Simulation summary

Compound & System & Functional & Remark & Result \\
\hline
Al in place of Si at the interface of C49-TiSi2(021) on Si(110) & 0.6×10¹⁴ per cm² & DFT (r2SCAN) & an idealized interface; this method failed its lab check & change in electron barrier height upon doping 0.05 eV \\
zinc aluminate spinel & - & hybrid DFT (HSE06) & - & calculated Eg 5.95 eV \\